Calculated properties

When Ta4Te3S5 (Pm) is calculated with rev-vdW-DF2, the conventional cell volume is 266.5 Å³ and the number of formula units Z is 1. When Al$_2$AsP (R3m, rhombohedral) is calculated with GGA-PBEsol, the conventional cell volume (hexagonal axes) is 518.8 Å³ and the number of atoms in the cell is 24. We ran LDA on Si3C2Ge (P3m1) and found that its conventional cell volume (6 atoms) is 75.76 Å³. When FeNiSn$_2$ (P6/mmm, hexagonal) is calculated with LDA, the volume of the conventional unit cell (12 atoms) is 198.2 Å³ and the volume per atom is 16.52 Å³. We ran OFR2 on Zr$_3$Sn (Pm-3m, cubic) and found that its volume of the conventional unit cell (4 atoms) is 87.18 Å³. When Ni2Cu3 (P-3m1) is calculated with r²SCAN, the conventional cell volume is 54.85 Å³ and the number of atoms in the cell is 5. When Hf$_2$CAs (P6$_3$/mmc, hexagonal) is calculated with PBEsol+SOC, the cell volume V is 123.3 Å³ and the number of formula units Z is 2. When WRuAl$_2$ (Ama2, orthorhombic) is calculated with GGA-PBEsol, the volume of the unit cell (16 atoms) is 230.9 Å³.